Simulation summary

1. quartz (silica) in P3_221, (S_O + Na_i) complex: DFT-r2SCAN (remark: S_O–Na_i(+3) may not be converged; the host may rearrange around S_O–Na_i(+3); S_O(+2) may not be converged; the host may rearrange around S_O(+2)) E_bind for S_O²⁺ + Na_i¹⁺ -> (S_O-Na_i)³⁺ (energy cost of separating the pair) -1.74 eV
2. ZB gallium arsenide, (As_Ga + Sn_Ga) complex: DFT-HSE06 E_bind for Fermi level at the valence band maximum (energy cost of separating the pair) -0.53 eV, E_bind for Fermi level in the middle of the gap (energy cost of separating the pair) -0.19 eV, E_bind for Fermi level at the conduction band minimum (energy cost of separating the pair) 0.01 eV, E_bind for neutral pair from neutral constituents (energy cost of separating the pair) 0.01 eV
3. beta-silicon nitride, (Ti_Si + H_i) complex: PBE0 E_bind for Ti_Si⁰ + H_i¹⁺ -> (Ti_Si-H_i)¹⁺ (energy cost of separating the pair) 0.06 eV, E_bind for Ti_Si¹⁻ + H_i¹⁺ -> (Ti_Si-H_i)⁰ (energy cost of separating the pair) 0.90 eV, E_bind for Ti_Si⁰ + H_i¹⁻ -> (Ti_Si-H_i)¹⁻ (energy cost of separating the pair) 0.96 eV, E_bind for Ti_Si¹⁻ + H_i¹⁻ -> (Ti_Si-H_i)²⁻ (energy cost of separating the pair) -0.02 eV
4. monoclinic HfO2 in P21/c, Sn on Hf's site next to a vacancy of Hf: PBE0 (remark: the host may rearrange around Sn_Hf–v_Hf(0); Sn_Hf–v_Hf can rearrange into a lower defect; the host may rearrange around v_Hf(0)) E_bind for Sn_Hf⁰ + V_Hf⁰ -> (Sn_Hf-V_Hf)⁰ (energy cost of separating the pair) -0.65 eV
5. 4H-silicon carbide, (Cl_C + P_Si) complex: DFT-r2SCAN E_bind for Cl_C²⁺ + P_Si¹⁺ -> (Cl_C-P_Si)³⁺ (energy cost of separating the pair) -0.36 eV, E_bind for Cl_C¹⁺ + P_Si¹⁺ -> (Cl_C-P_Si)²⁺ (energy cost of separating the pair) 0.96 eV, E_bind for Cl_C⁰ + P_Si¹⁺ -> (Cl_C-P_Si)¹⁺ (energy cost of separating the pair) 1.22 eV, E_bind for Cl_C¹⁻ + P_Si¹⁺ -> (Cl_C-P_Si)⁰ (energy cost of separating the pair) 1.49 eV
6. IGZO in P2/m, (N_O + W_In) complex, an ordered alloy: DFT-HSE06 (remark: W_In(+3) may not be converged) E_bind for Fermi level in the middle of the gap (energy cost of separating the pair) 1.14 eV
7. monoclinic zirconia, (C_O + Mg_Zr) complex: DFT-HSE06 (remark: the host may rearrange around C_O–Mg_Zr(+6); C_O–Mg_Zr(+6) may not be converged; C_O(+6) may not be converged; the host may rearrange around Mg_Zr(+2)) E_bind for Fermi level at the host's own trapped hole's level (energy cost of separating the pair) 1.10 eV
8. c-indium oxide, (Ga_In + Zn_In) complex: PBE0 E_bind for Ga_In⁰ + Zn_In⁰ -> (Ga_In-Zn_In)⁰ (energy cost of separating the pair) 0.21 eV, E_bind for Ga_In⁰ + Zn_In¹⁻ -> (Ga_In-Zn_In)¹⁻ (energy cost of separating the pair) 0.00 eV